Simulation summary

| Formula | Symmetry | Functional | Unit-cell volume [Å³] | Number of formula units Z |
|---|---|---|---|---|
| Ti4C3O | Cmmm, #65 | DFT-HSE06 | 157.7 | 2 |